| crystal | symmetry | theory | bulk modulus B [GPa] |
|---|---|---|---|
| monoclinic ordered Sc0.25Ga0.75N | Cm | r2SCAN meta-GGA | 178 |
| monoclinic C4H8N2O6U | C2/c | r2SCAN+rVV10 | 22 |
| orthorhombic SrMg2O3 | Immm | r2SCAN meta-GGA | 123 |
| tetragonal DyCr2Ge2 | I4/mmm | r2SCAN meta-GGA | 95 |
| monoclinic C7H4Br2O | P2_1 | rVV10 | 15 |
| Ti2NbWCo4Al4 | Cm | SevenNet-l3i5 (machine-learned potential) | 171 |
| orthorhombic YRuSn2 | Cmcm | r2SCAN meta-GGA | 108 |
| hexagonal Hf2Co3Al | P6_3/mmc | r2SCAN meta-GGA | 157 |
| Mn5AlB6 | Pmmm | r2SCAN meta-GGA | 160 |
| hexagonal Mg6AgAl2 | P-62m | r2SCAN meta-GGA | 53 |
| double perovskite Sr2CaTeO6 | - | r2SCAN meta-GGA | 121 |
| trigonal LaAl(PO4)2 | P-3 | r2SCAN meta-GGA | 76 |
| Ta2BS | P63/mmc | r2SCAN meta-GGA | 201 |
| orthorhombic Sb4Se3 | Pnma | r2SCAN+D4 | 10 |
| cubic IrGe | F-43m | HSE12 | 143 |
| rhombohedral Ta2NbFe9 | R-3m | r2SCAN meta-GGA | 181 |
| orthorhombic lead chloroiodide | Pnma | r2SCAN+rVV10 | 26 |
| Zr2TiNbGe2 | P-4m2 | DFT (PBEsol) | 149 |
| Pt4Pd5Au3 | Cm | EAM (force field) | 213 |
| orthorhombic Cu6AlSi | Pmm2 | r2SCAN meta-GGA | 158 |
| monoclinic Na2AuInAs2 | P2_1/m | r2SCAN+rVV10 | 39 |
| Cu4VSe4 | P-43m | r2SCAN meta-GGA | 74 |
| Ir3Zn8 | C2/m | r2SCAN meta-GGA | 158 |
| orthorhombic CdZn4Be3Se8 | Cmm2 | r2SCAN meta-GGA | 68 |